Formula; Space group; Theory; Remark; Result
trigonal CaLaPtCu; P3m1, No. 156; DFT (PBEsol); -; "unit cell volume (4 atoms) 97.56 Å³; volume per atom 24.39 Å³"
tetragonal RbPb2F5; I4/mmm, No. 139; rev-vdW-DF2; -; "unit cell volume 298.2 Å³; number of atoms in the cell 16"
tetragonal MgHgIn; I4mm, No. 107; DFT (r2SCAN); -; unit cell volume (6 atoms) 135.7 Å³
tetragonal LaAlPb; I4_1md, No. 109; DFT (PBE); -; "unit cell volume 341.6 Å³; number of formula units Z 4"
monoclinic ordered In0.75Ga0.25N; Pm, No. 6; revPBE; -; "unit cell volume (8 atoms) 121.6 Å³; volume per atom 15.21 Å³"
SnSiGe2; R3m; GFN1-xTB (tight binding); -; "unit cell volume (hexagonal axes) 304.2 Å³; number of formula units Z 3"
Cr3Si-type Nb3Sb; -; DFT (PBEsol); -; unit cell volume (8 atoms) 143.7 Å³
rhombohedral LuBiO3; R3c, No. 161; DFT (r2SCAN); -; unit cell volume (hexagonal axes, Z = 6) 457.5 Å³
orthorhombic CSi4; Imm2, No. 44; MEAM (force field); -; unit cell volume (Z = 4) 322.5 Å³
Heusler ScPd2Al; Fm-3m, No. 225; DFT (r2SCAN); -; "unit cell volume (16 atoms) 255.2 Å³; volume per atom 15.95 Å³"
Sn3Pt2Se10; P-3m1; rev-vdW-DF2; -; unit cell volume (15 atoms) 357.3 Å³
CaLaPd2As2; P-3m1; r2SCAN+D3(BJ); -; unit cell volume (6 atoms) 128.5 Å³
TiS2; P-3m1; PBE+D3(BJ); -; "unit cell volume (Z = 1) 53.78 Å³; volume per atom 17.93 Å³"
orthorhombic MnPtAs; Pmmn, No. 59; DFT (r2SCAN); -; unit cell volume (Z = 2) 100.3 Å³
triclinic Cu2Se3; P-1, No. 2; r2SCAN+rVV10; -; unit cell volume (Z = 2) 217.6 Å³
hexagonal Nb4N2SnS; P-6m2, No. 187; MS2; -; "unit cell volume 118.0 Å³; number of formula units Z 1"
Hg4Se3S; P-43m; TM; -; "unit cell volume 227.5 Å³; number of formula units Z 1"
rhombohedral In2Ga3P3Sb2; R3m, No. 160; hybrid DFT (HSE06); -; "unit cell volume (hexagonal axes) 775.6 Å³; number of formula units Z 3"
orthorhombic Ti2TaWCo8Ni4; Fmm2, No. 42; DFT (r2SCAN); doubtful; "unit cell volume 737.7 Å³; number of atoms in the cell 64"
cubic IrSbP; P2_13, No. 198; DFT (r2SCAN); -; "unit cell volume 222.1 Å³; number of formula units Z 4"
BaCuSF; P4/nmm; B3LYP; -; unit cell volume (8 atoms) 161.6 Å³
trigonal In5AlSb6; P3m1, No. 156; HISS; -; unit cell volume (12 atoms) 401.3 Å³
Ca2Ti3O8; C2/m; DFT (PBEsol); -; unit cell volume (Z = 2) 315.4 Å³
tetragonal TiTa4Nb4; I4/mmm, No. 139; DFT (r2SCAN); -; unit cell volume (Z = 2) 322.6 Å³